r2SCAN+rVV10 predicts that orthorhombic CsDyZnSe3 in Cmcm, No. 63 has a constant-volume heat capacity at 50 K of 68.4 J/(mol K), a constant-volume heat capacity at 100 K of 114.6 J/(mol K), a constant-volume heat capacity at 200 K of 139.2 J/(mol K), a constant-volume heat capacity at 298 K of 144.6 J/(mol K), a constant-volume heat capacity at 600 K of 148.2 J/(mol K) and a constant-volume heat capacity at 1000 K of 149.4 J/(mol K).